Calculated properties

Formula & Symmetry & Functional & Result \\
\hline
orthorhombic Ta2WCN2 & Amm2, No. 38 & r²SCAN & volume of the conventional unit cell (Z = 2) 128.0 Å³; volume per atom 10.67 Å³ \\
orthorhombic barium magnesium oxide BaMg2O3 & Cmc21, No. 36 & HSE06 & volume of the conventional unit cell (24 atoms) 361.7 Å³; volume per atom 15.07 Å³ \\
monoclinic MgZnGeO4 & C2/m, No. 12 & rigid-ion Morse (force field) & volume of the conventional unit cell 313.6 Å³; number of atoms in the cell 28 \\
LaFe3Si2 & P6/mmm & r²SCAN & volume of the conventional unit cell (Z = 1) 92.94 Å³ \\
cubic indium titanium bromide In2TiBr6 & Fm-3m, No. 225 & r2SCAN+rVV10 & volume of the conventional unit cell (36 atoms) 1062 Å³; volume per atom 29.51 Å³ \\
monoclinic Bi2In2As3Br3 & Cm, No. 8 & PET-OMAD-S+D3(BJ) (machine-learned potential) & volume of the conventional unit cell 535.2 Å³; number of formula units Z 2 \\
monoclinic rubidium sodium cadmium telluride RbNaCdTe2 & Cm, No. 8 & MACE-MPA-0 (machine-learned potential) & volume of the conventional unit cell 1543 Å³; number of atoms in the cell 40; volume per atom 38.58 Å³ \\
cassiterite (tin dioxide) & - & LDA & volume of the conventional unit cell (6 atoms) 73.17 Å³; volume per atom 12.20 Å³ \\
Sn2TiGeS4Se4 & C2 & r²SCAN & volume of the conventional unit cell 686.4 Å³; number of atoms in the cell 24 \\
tetragonal Pt-Rh-Al compound Pt2RhAl & P4/mmm, No. 123 & GGA-PBEsol & volume of the conventional unit cell (4 atoms) 56.70 Å³ \\
Ti3As2S6 & R-3m & r²SCAN & volume of the conventional unit cell (hexagonal axes) 703.9 Å³; number of formula units Z 3 \\
PbCuS2 & P4/mmm & GGA-PBE & volume of the conventional unit cell (Z = 1) 83.95 Å³ \\
Zn2STe & R3m & Stillinger-Weber (force field) & volume of the conventional unit cell (hexagonal axes, 24 atoms) 578.8 Å³ \\
rhombohedral ZnSnAsSb & R3m, No. 160 & GGA-PBEsol & volume of the conventional unit cell (hexagonal axes) 332.7 Å³; number of formula units Z 3; volume per atom 27.72 Å³ \\
tetragonal zirconium palladium silicide Zr2PdSi2 & P4/mbm, No. 127 & SevenNet-0 (machine-learned potential) & volume of the conventional unit cell 170.8 Å³; number of atoms in the cell 10 \\
tetragonal Zr4Si3Te5 & P-42m, No. 111 & r2SCAN+D4 & volume of the conventional unit cell (Z = 1) 288.2 Å³; volume per atom 24.02 Å³ \\
hexagonal sodium scandium oxide NaScO2 & P63/mmc, No. 194 & BEEF-vdW & volume of the conventional unit cell (8 atoms) 97.36 Å³ \\
γ-copper(I) iodide & - & SOGGA & volume of the conventional unit cell (8 atoms) 206.6 Å³; volume per atom 25.82 Å³ \\
WOCl4 & P-1 & PET-OMAD-S+D3(BJ) (machine-learned potential) & volume of the conventional unit cell (Z = 2) 266.8 Å³ \\
Y2O2S & C2/c & GGA-PBEsol & volume of the conventional unit cell (20 atoms) 331.9 Å³ \\
BaCaPt4 & F-43m & r²SCAN & volume of the conventional unit cell 480.5 Å³; number of atoms in the cell 24; volume per atom 20.02 Å³ \\
rhombohedral sodium calcium tin bromide Na2CaSnBr6 & R3, No. 146 & MACE-MPA-0 (machine-learned potential) & volume of the conventional unit cell (hexagonal axes, Z = 3) 991.5 Å³ \\
orthorhombic Mn2GeSi2 & Pcca, No. 54 & r²SCAN & volume of the conventional unit cell (20 atoms) 268.8 Å³ \\
orthorhombic Ba-Ni-Ir compound Ba2Ni3Ir5 & Pmc21, No. 26 & r²SCAN & volume of the conventional unit cell (Z = 4) 827.6 Å³ \\